Computed values

## HfTaAlC (P-6m2)
DFT-LDA results
cell volume V: 117.7 Å³
number of atoms in the cell: 8

## trigonal Bi2SiN2O2 (P-3m1)
MACE-MPA-0 (machine-learned potential) results
unit cell volume (Z = 1): 121.0 Å³

## orthorhombic iridium chromium bismuth oxide IrCr2BiO8 (Cmmm)
r²SCAN results
remark: doubtful
conventional cell volume (Z = 2): 264.7 Å³

## ThSi2-type yttrium disilicide
PET-OMat-S (machine-learned potential) results
conventional cell volume: 231.4 Å³
number of formula units Z: 4

## monoclinic Al2Ga2S5Se (C2)
MS-B86bl results
volume of the conventional unit cell: 370.6 Å³
number of atoms in the cell: 20

## rock-salt europium sulphide (Fm-3m)
r2SCAN+D4 results
cell volume (8 atoms): 200.2 Å³

## Ba2MgP2 (Cmc21)
r²SCAN results
volume of the unit cell: 612.8 Å³
number of formula units Z: 4

## LiAg2H3S3 (Cm)
r²SCAN results
conventional cell volume (18 atoms): 303.7 Å³

## ceria (ceric oxide)
GGA-PBE results
cell volume: 163.1 Å³
number of atoms in the cell: 12

## tetragonal CaZnGa2Al intermetallic (I-4m2)
HISS results
volume of the unit cell: 193.2 Å³
number of atoms in the cell: 10

## ZrSiO4 (Cmmm)
CHGNet 0.3.0 (machine-learned potential) results
cell volume V: 126.5 Å³
number of atoms in the cell: 12

## trigonal Ag7Ga2 intermetallic (P-3m1)
SevenNet-0 (machine-learned potential) results
cell volume (Z = 1): 159.7 Å³

## YScAlN3 (P3m1)
GGA-PBEsol results
conventional cell volume: 67.48 Å³
number of formula units Z: 1
volume per atom: 11.25 Å³

## orthorhombic tantalum bismuth vanadium oxide TaBiV2O10 (Amm2)
PET-OMat-S (machine-learned potential) results
unit cell volume: 464.1 Å³
number of atoms in the cell: 28

## tetragonal Hf2SiAsTe2 (P-4m2)
HSE06+D3(BJ) results
unit cell volume (6 atoms): 126.4 Å³

## Th3Cd2C (Pmmm)
r²SCAN results
volume of the unit cell (12 atoms): 302.5 Å³